## K$_{4}$Si$_{23}$ clathrate
DFT (LDA) results
unit cell volume (54 atoms): 1057 Å³
volume per atom: 19.58 Å³

## tetragonal LaLuIr$_{4}$P$_{4}$ (#99)
DFT-r2SCAN results
unit cell volume (Z = 1): 163.8 Å³

## orthorhombic manganese silicon nitride (#33)
DFT-r2SCAN results
unit cell volume: 171.4 Å³
number of atoms in the cell: 16

## TaAgGa2 (P4/mmm)
DFT-HSE06 results
unit cell volume: 64.67 Å³
number of atoms in the cell: 4

## KLuZrSe4 (P2/m)
DFT-r2SCAN results
unit cell volume: 214.5 Å³
number of atoms in the cell: 7
volume per atom: 30.65 Å³

## Au2ZnSnS3Te (Cm)
PET-MAD-S 1.6 (machine-learned potential) results
unit cell volume (Z = 2): 395.1 Å³

## orthorhombic WMoPtNi (#47)
DFT-r2SCAN results
unit cell volume: 56.67 Å³
number of atoms in the cell: 4
volume per atom: 14.17 Å³

## monoclinic YWAs$_{3}$ (#11)
SCAN+rVV10 results
unit cell volume: 296.0 Å³
number of atoms in the cell: 10